r²SCAN+U gives CoF₂ (Pnma, No. 62) a cell volume V of 144.5 Å³, a number of atoms in the cell of 12 and a volume per atom of 12.04 Å³.
r2SCAN meta-GGA predicts that Hf₂Te (P6₃/mmc, No. 194) has a cell volume V (6 atoms) of 141.1 Å³ and a volume per atom of 23.51 Å³.
GGA-PBE gives GaAlN₂ (Pmn2₁, No. 31) a cell volume V (8 atoms) of 89.52 Å³.
GGA-PBEsol gives Cd4S3Se (Cm) a cell volume V of 410.2 Å³ and a number of formula units Z of 2.